compound  symmetry  case  theory  remark  result
monoclinic hafnia  -  $\mathrm{Zr_{Hf}}$ defect  HSE06  -  (0/-1) CTL above the VBM 5.58 eV; (0/-1) CTL below the CBM 0.11 eV
ordered Ge$_{0.5}$Si$_{2.5}$C  #156  -  PBEsol  -  lowest q = 0 optical phonon frequency ν$_{opt}$ (minus sign if imaginary) 69.33 cm-1
Ag$_2$ZrCs$_2$Po$_4$  #21  -  r²SCAN with spin–orbit coupling  -  r²SCAN bandgap including SOC 1.22 eV
Ga$_3$Y  #221  -3% biaxial strain in the (001) plane, other dimensions held  r2SCAN  -  electronic density of states near the Fermi level (within about 0.2 eV) 0.388 states/eV per atom; energy difference ΔE with respect to the unstrained lattice 23.49 meV per atom; average in-plane normal stress (+ tensile, − compressive) -6.742 GPa
GaY$_8$Te$_4$Se$_3$  #166  -  r²SCAN+rVV10  -  partial DOS of Y 4d states at E$_F$ per eV and Y atom 0.48; partial DOS of Ga 4s states at E$_F$ per eV and Ga atom 0.003; partial DOS of Ga 4p states at E$_F$ per eV and Ga atom 0.12; partial DOS of Te 5s states at E$_F$ per eV and Te atom 0.004; partial DOS of Te 5p states at E$_F$ per eV and Te atom 0.066; partial DOS of Se 4p states at E$_F$ per eV and Se atom 0.040
Cu2ZrTeS2  C2/m  electrons  HSE06 with spin–orbit coupling  -  (PF/τ)_max (300 K) 5.0 ×10¹⁰ W/(m K² s); (PF/τ)_max (600 K) 13 ×10¹⁰ W/(m K² s); (PF/τ)_max (900 K) 18 ×10¹⁰ W/(m K² s)
Ba2BiSbO6  C2/m  Pb on Bi's site  HSE06  -  (+1/-1) CTL above the VBM 0.90 eV; (+1/-1) CTL below the CBM 1.91 eV
Zn$_4$CoY$_5$  #123  -  r2SCAN  -  max. atomic-sphere spin moment m$_s$ 1.56 μB
Li$_2$RbAsSe$_4$  #121  -  r²SCAN+rVV10 shifted to the HSE06 gap  -  n$_o$(589 nm) 2.45; refractive index n in the crystallographic c direction at λ = 589 nm 2.39
MnScH$_5$  #15  -  HISS  doubtful  average volume per atom 7 Å³ per atom
CuLiNa$_4$F$_8$  #65  -  r2SCAN  -  first-neighbor distance r(Cu–F) 1.89 Å; first-neighbor distance r(Li–F) 1.91 Å; first-neighbor distance r(Na–F) 2.25 Å
ScPd$_3$ (111) deposited on AlN (11$\bar{2}$0)  -  -  r²SCAN+rVV10 with HSE06 band edges  this method failed a lab check: a barrier's change between two metals on one substrate  n-type Schottky barrier height 3.01 eV; p-type Schottky barrier height 2.63 eV
CdThAsN  #166  -  r2SCAN  -  distance to the convex hull 22 meV per atom; E$_{coh}$ 4.89 eV atom⁻¹; mass density 8.59 g/cm³; formation energy E$_f$ calculated with spin–orbit coupling (SOC) -1.224 eV atom⁻¹
GaAs/Hg0.3125Zn0.6875S on GaAs(110)  -  -  HSE06 with spin–orbit coupling  this method failed a lab check: barrier for electrons  conduction-band edge of Hg$_{0.3125}$Zn$_{0.6875}$S above that of GaAs -0.504 eV
scheelite-type sodium pertechnetate  #88  hole carriers  HSE06 with spin–orbit coupling  -  thermopower at 900 K for a doping level of 1e+18 cm⁻³ 889 μV K⁻¹; thermopower at 900 K for a doping level of 1e+19 cm⁻³ 691 μV K⁻¹; thermopower at 900 K for a doping level of 1e+20 cm⁻³ 493 μV K⁻¹; thermopower at 900 K for a doping level of 1e+21 cm⁻³ 296 μV K⁻¹
ZrTaSi  Pnma  -  r2SCAN  -  reflectivity for light of wavelength 450 nm 47 %; reflectivity for light of wavelength 550 nm 50 %; reflectivity for light of wavelength 633 nm 51 %; reflectivity for light of wavelength 650 nm 52 %